First-principles data

We ran r2SCAN meta-GGA on 4H hexagonal perovskite BaRhO3 and found that its plasma energy ħω_p is 1.40 eV, its rms Fermi velocity ⟨v_F²⟩^(1/2) is 1.47 ×10⁵ m/s, its ρλ is 41.4 ×10⁻¹⁶ Ω m², its lowest free-carrier plasma energy is 1.10 eV, its highest plasma frequency ωp in any direction is 1.86 eV and its electrical resistivity times electron mean free path (ρ·λ) for transport along the best axis is 25.8 ×10⁻¹⁶ Ω m².
We ran r2SCAN meta-GGA on Ag4Au7Zn (P-1) and found that its plasma energy ħω_p is 6.84 eV, its rms Fermi velocity ⟨v_F²⟩^(1/2) is 10.9 ×10⁵ m/s, its ρλ is 11.9 ×10⁻¹⁶ Ω m², its lowest free-carrier plasma energy is 6.30 eV, its highest plasma frequency ωp in any direction is 7.25 eV and its electrical resistivity times electron mean free path (ρ·λ) for transport along the best axis is 10.5 ×10⁻¹⁶ Ω m².
We ran r2SCAN meta-GGA on Ti3Au4Al2 (P-3m1, no. 164) and found that its plasma energy ħω_p is 3.14 eV, its rms Fermi velocity ⟨v_F²⟩^(1/2) is 3.91 ×10⁵ m/s, its ρλ is 20.8 ×10⁻¹⁶ Ω m², its lowest free-carrier plasma energy is 3.02 eV, its highest plasma frequency ωp in any direction is 3.20 eV and its electrical resistivity times electron mean free path (ρ·λ) for transport along the best axis is 20.3 ×10⁻¹⁶ Ω m².
When NiAs-type VP is calculated with r2SCAN meta-GGA, the plasma energy ħω_p is 2.54 eV, the rms Fermi velocity ⟨v_F²⟩^(1/2) is 2.94 ×10⁵ m/s, the ρλ is 24.9 ×10⁻¹⁶ Ω m², the lowest free-carrier plasma energy is 2.20 eV, the highest plasma frequency ωp in any direction is 3.09 eV and the electrical resistivity times electron mean free path (ρ·λ) for transport along the best axis is 17.5 ×10⁻¹⁶ Ω m².
When YAg7Zn5 (Imm2, no. 44) is calculated with r2SCAN meta-GGA, the plasma energy ħω_p is 5.32 eV, the rms Fermi velocity ⟨v_F²⟩^(1/2) is 6.99 ×10⁵ m/s, the ρλ is 13.1 ×10⁻¹⁶ Ω m², the lowest free-carrier plasma energy is 5.08 eV, the highest plasma frequency ωp in any direction is 5.69 eV and the electrical resistivity times electron mean free path (ρ·λ) for transport along the best axis is 11.7 ×10⁻¹⁶ Ω m².
When Pt4AuSe8 (F-43m, no. 216) is calculated with r2SCAN meta-GGA, the plasma energy ħω_p is 2.37 eV, the rms Fermi velocity ⟨v_F²⟩^(1/2) is 3.29 ×10⁵ m/s and the ρλ is 31.8 ×10⁻¹⁶ Ω m².
We ran r2SCAN meta-GGA on CoRhPt (C2/m, no. 12) and found that its plasma energy ħω_p is 6.24 eV, its rms Fermi velocity ⟨v_F²⟩^(1/2) is 5.27 ×10⁵ m/s, its ρλ is 7.91 ×10⁻¹⁶ Ω m², its lowest free-carrier plasma energy is 5.26 eV, its highest plasma frequency ωp in any direction is 7.08 eV and its electrical resistivity times electron mean free path (ρ·λ) for transport along the best axis is 5.80 ×10⁻¹⁶ Ω m².
When Ag5BiSe6 (C2/m, no. 12) is calculated with r2SCAN meta-GGA, the plasma energy ħω_p is 3.06 eV, the rms Fermi velocity ⟨v_F²⟩^(1/2) is 4.40 ×10⁵ m/s, the ρλ is 24.7 ×10⁻¹⁶ Ω m², the lowest free-carrier plasma energy is 1.72 eV, the highest plasma frequency ωp in any direction is 3.61 eV and the electrical resistivity times electron mean free path (ρ·λ) for transport along the best axis is 18.5 ×10⁻¹⁶ Ω m².
When NiUS3 (Pnma, no. 62) is calculated with r2SCAN meta-GGA, the plasma energy ħω_p is 0.22 eV, the rms Fermi velocity ⟨v_F²⟩^(1/2) is 0.99 ×10⁵ m/s, the lowest free-carrier plasma energy is 0.21 eV, the highest plasma frequency ωp in any direction is 0.24 eV, the electrical resistivity times electron mean free path (ρ·λ) for transport along the best axis is 993 ×10⁻¹⁶ Ω m² and the spin polarization of the current is 67 %.
When LuSc2Pd4Si4 (Immm, no. 71) is calculated with r2SCAN meta-GGA, the plasma energy ħω_p is 3.11 eV, the rms Fermi velocity ⟨v_F²⟩^(1/2) is 3.59 ×10⁵ m/s, the ρλ is 20.8 ×10⁻¹⁶ Ω m², the lowest free-carrier plasma energy is 2.37 eV, the highest plasma frequency ωp in any direction is 3.69 eV and the electrical resistivity times electron mean free path (ρ·λ) for transport along the best axis is 16.3 ×10⁻¹⁶ Ω m².
When BaSr3Pd (Pm-3m) is calculated with r2SCAN meta-GGA, the plasma energy ħω_p is 2.65 eV, the rms Fermi velocity ⟨v_F²⟩^(1/2) is 4.69 ×10⁵ m/s, the ρλ is 34.0 ×10⁻¹⁶ Ω m² and the spin polarization of the current is -30 %.
We ran r2SCAN meta-GGA on Ba2Au4AlGe3 (P-4m2, no. 115) and found that its plasma energy ħω_p is 4.60 eV, its rms Fermi velocity ⟨v_F²⟩^(1/2) is 6.67 ×10⁵ m/s, its ρλ is 15.9 ×10⁻¹⁶ Ω m², its lowest free-carrier plasma energy is 3.60 eV, its highest plasma frequency ωp in any direction is 5.02 eV and its electrical resistivity times electron mean free path (ρ·λ) for transport along the best axis is 13.5 ×10⁻¹⁶ Ω m².